Calculated properties

Compound	Symmetry	Method	Remark	Result
AuBrF8Rb2	Immm, orthorhombic	DFT (r2SCAN)	-	energy above the convex hull 2 meV per atom; energy of cohesion 2.95 eV atom⁻¹; density 4.84 g/cc; formation energy per atom including spin-orbit coupling -1.854 eV atom⁻¹
ordered SnZnSe1.5Te0.5	C2, monoclinic	DFT (PBEsol)	-	wavenumber of the lowest-lying optical phonon at the Brillouin zone centre (negative if imaginary) 50.58 1/cm
interface between amorphous Si0.6La0.4O1.8 and 4H-SiC	-	r²SCAN with hybrid band edges	a learned potential made the glass	valence band offset (VBO, barrier for holes) 1.972 eV
elpasolite-type F6FeK2Li	-	r²SCAN+U shifted to the HSE06 gap	-	n(0) 1.49; high-frequency dielectric constant ε_∞ 2.22; real part of the complex refractive index at 589 nm 1.50; Abbe number 59; absorption threshold for vertical transitions at α = 1 μm⁻¹ 5.39 eV; calculated onset–gap separation (E_onset − E_gap) 0.27 eV